DFT results

[SevenNet-l3i5+D3(BJ) (machine-learned potential)] Ti2ZrPb3O9 (Cm): volume of the conventional unit cell (30 atoms) = 405.0 Å³
[GFN1-xTB (tight binding)] AlGa5As6 (Pmm2): volume of the unit cell (12 atoms) = 283.8 Å³, volume per atom = 23.65 Å³
[DFT (LDA)] La2O3 (P-3m1): cell volume = 77.76 Å³, number of atoms in the cell = 5
[DFT (r2SCAN)] Si2CGe (P63mc): conventional cell volume (Z = 2) = 121.8 Å³
[DFT (r2SCAN)] Co2WHf3 (P4/mmm): volume of the unit cell = 100.6 Å³, number of formula units Z = 1
[r²SCAN+rVV10] SnZn2Rh4Ge (P4/mmm): unit cell volume = 112.4 Å³, number of formula units Z = 1, volume per atom = 14.05 Å³
[r²SCAN+rVV10] URaO4 (R-3m): unit cell volume (hexagonal axes, 18 atoms) = 277.6 Å³, volume per atom = 15.42 Å³
[r²SCAN+D3(BJ)-ATM] Mo2W2GeSi7 (P4mm): unit cell volume = 161.6 Å³, number of formula units Z = 1
[DFT (PBEsol)] AlRbSi (P-6m2): cell volume (Z = 1) = 88.84 Å³
[PET-OMat-S (machine-learned potential)] Ni2PtRh2Cu3 (Cm): volume of the conventional unit cell (Z = 2) = 204.0 Å³, volume per atom = 12.75 Å³
[BLYP] cubic SnCsCl3: cell volume V (5 atoms) = 189.9 Å³
[CHGNet 0.3.0 (machine-learned potential)] BeTeO4 (I-4): cell volume (Z = 2) = 181.6 Å³
[DFT (r2SCAN)] AlKFr2Cl6 (Fm-3m): volume of the unit cell (40 atoms) = 1224 Å³, volume per atom = 30.59 Å³
[r²SCAN+rVV10] Li2Co3NbO8 (R-3m): volume of the unit cell (hexagonal axes) = 399.0 Å³, number of formula units Z = 3
[DFT (PBEsol)] YCa3Te4 (Cmmm): conventional cell volume = 481.4 Å³, number of formula units Z = 2
[DFT (r2SCAN)] RuSi4P4 (P1): unit cell volume = 151.4 Å³, number of atoms in the cell = 9, volume per atom = 16.82 Å³
[DFT (r2SCAN)] LuHf2Pt3SnGeBi (C2221): unit cell volume (Z = 4) = 775.4 Å³, volume per atom = 21.54 Å³
[SevenNet-0 (machine-learned potential)] Sn2Rh3Ba (P6/mmm): cell volume V (6 atoms) = 129.1 Å³, volume per atom = 21.51 Å³
[DFT (r2SCAN)] Al7Os9 (Pm-3m): unit cell volume = 217.8 Å³, number of formula units Z = 1
[DFT (PBE)] Ga3Sb2As (Imm2): volume of the conventional unit cell (12 atoms) = 334.3 Å³
[DFT (r2SCAN)] Mo4WNb (Cmmm): unit-cell volume = 192.1 Å³, number of atoms in the cell = 12
[DFT (r2SCAN)] PdBa2 (Pa-3): cell volume = 495.4 Å³, number of atoms in the cell = 12, volume per atom = 41.28 Å³
[r²SCAN+U] AgNi2TeO6 (P1): unit cell volume (10 atoms) = 113.1 Å³, volume per atom = 11.31 Å³
[DFT (PBEsol)] TaRuCu (I4mm): unit cell volume (Z = 2) = 85.67 Å³, volume per atom = 14.28 Å³